compound & space group & system & functional & E_vac − E_F [eV] \\
\hline
La₆PSb₅(010) surface & C2/m & 13.5 Å thick & PBEsol & 3.75 \\
chalcopyrite-type CuPN₂(101) surface & - & a half layer of Cu termination above N & r2SCAN & 5.58 \\